Computed values

When cubic ordered Hf0.5Zr0.5Os (Fm-3m, No. 225) is calculated with r2SCAN, the bulk modulus is 229 GPa.
When tetragonal Ca4Zn (I4/mmm, No. 139) is calculated with r2SCAN, the bulk modulus is 22 GPa.
When tetragonal Ti2Ta2Ir (I4/mmm, No. 139) is calculated with r2SCAN, the bulk modulus is 193 GPa.
We ran r2SCAN on SrGa2P2 (P63/mmc) and found that its bulk modulus is 67 GPa.
When tetragonal Ti4MnCu3 (P4/mmm, No. 123) is calculated with r2SCAN, the bulk modulus is 149 GPa.
When cubic PdSnGe (F-43m, No. 216) is calculated with r2SCAN, the bulk modulus is 100 GPa.
We ran r2SCAN on SrPd2Ag (R-3m) and found that its bulk modulus is 90 GPa.
We ran r2SCAN on tetragonal Pd2OF2 (I4_1/amd, No. 141) and found that its bulk modulus is 53 GPa.